Simulation summary

Compound	Space group	Method	N(E$_F$) [per eV per atom]
NdIrGe$_2$	Immm	r²SCAN	0.34
RaMnBi$_2$	I4/mmm	r²SCAN+rVV10	0.16
Mg$_6$Rh$_5$Sn	Immm	r²SCAN	0.25
vulcanite CuTe	-	r²SCAN+rVV10	0.35
Y$_3$Ru$_2$Ge	P4/mmm	r²SCAN	0.39
La$_2$RhPdP$_2$	P-6m2	r²SCAN	0.26
ScPd$_6$Pt	P4/mmm	r²SCAN	1.00
CrPd15Zn4	P4/mmm	r²SCAN	1.03
Sc$_2$AgIn	P4/mmm	r²SCAN	0.77
Ca$_2$MgIn$_9$	P4/mmm	r²SCAN	0.43
SrCuAuSi$_2$	I-4m2	r²SCAN	0.30
LaIrGeSi	Cmcm	r²SCAN	0.45
La2AlSn2	C2/m	r²SCAN	0.28
BaCu$_2$Al	P6$_3$/mmc	r²SCAN	0.49
Pd$_2$AuZn$_6$	P-62m	r²SCAN	0.28
LaNiIn	P-62m	r²SCAN	0.94